DFT results

formula  space group  theory  electronic density of states at the Fermi level N(E_F) [per eV per atom]
In₂Ga₉Al intermetallic  P4/mmm, #123  r²SCAN  0.41
Ni₂₄Pt₅ intermetallic  I4̄3m, #217  r²SCAN  1.20
ScMg₃Ni₄ intermetallic  P4/mmm, #123  r²SCAN  0.44
Hg4TeSe2S  I-42m  r2SCAN+rVV10  0.006
SrLaPd₄ intermetallic  F4̄3m, #216  r²SCAN  0.66
Y₃ScZn₄ intermetallic  R3̄m, #166  r²SCAN  0.89
SeBr₂Cl₃F₆  C2/m, #12  r2SCAN+rVV10  0.11
Sc4Pd2Zn5  P2/m  r²SCAN  0.58
La2Co3NiP4  P-4m2  r²SCAN  0.40
MnTh₂N₃ (manganese thorium nitride)  Immm, #71  r²SCAN  0.25
AgSn₂Sb (silver tin antimonide)  R3̄m, #166  r2SCAN+rVV10  0.39
Ca2AuSn3  Fmmm  r²SCAN  0.31
La2AuGa3  Fmmm  r²SCAN  0.66
CaCu₆Au₆ intermetallic  Immm, #71  r²SCAN  0.28
Y₂Ir₂Zn₁₅ intermetallic  R3̄m, #166  r²SCAN  0.28
MgZn2Al  P4/mmm  r²SCAN  0.29
Mg₄MnB₁₀ (magnesium manganese boride)  P6/mmm, #191  r²SCAN  0.25
MnPt₃Ga intermetallic  C2/c, #15  r²SCAN  0.35
Nb₂MoMn intermetallic  Fm3̄m, #225  r²SCAN  0.39
Hf2Fe3Si4  Cmce  r²SCAN  0.40
Sc5CSe4  I4/m  r²SCAN  0.45
ZrTi₅C₆ (zirconium titanium carbide)  C2/m, #12  r²SCAN  0.13
LaY₂Ir₉ intermetallic  R3̄m, #166  r²SCAN  0.97
Zr₃Mn₂Rh intermetallic  P4/mmm, #123  r²SCAN  0.88
Ca₂TiNi₃As₄ (calcium titanium nickel arsenide)  P4̄m2, #115  r²SCAN  0.39
K₂UPuTe₄ (potassium uranium plutonium telluride)  P2/m, #10  r2SCAN+rVV10  0.27
Sc₂Fe intermetallic  C2/m, #12  r²SCAN  0.75
PaPu₄O₁₀ (protactinium plutonium oxide)  I4/m, #87  r2SCAN+U  0.46
V₁₀Ge₆N  P3̄1m, #162  r²SCAN  0.68
Co₃Ru intermetallic  I4/mmm, #139  r²SCAN  0.74
neptunium monoantimonide (NpSb)  P4/mmm, #123  r2SCAN+rVV10  0.71
SrCo₄Si₆ (strontium cobalt silicide)  I4̄2m, #121  r²SCAN  0.36